Simulation summary

When orthorhombic Ta$_{3}$Si (Pnma) is calculated with r²SCAN, the energy above hull is 96 meV/atom, the cohesive energy is 7.52 eV/atom, the states at Fermi level is 0.37 per eV per atom, the unenhanced Sommerfeld coefficient is 3.48 mJ/(mol K²), the density is 14.07 g/cm³ and the formation energy with spin-orbit coupling is -0.400 eV/atom. In the lab, Ta3Si (P42/n) shows a formation enthalpy of -154 kJ/mol (298 K). In the lab, Ta3Si (PTi3 type, P42/n) shows a density of 14.11 g/cm³.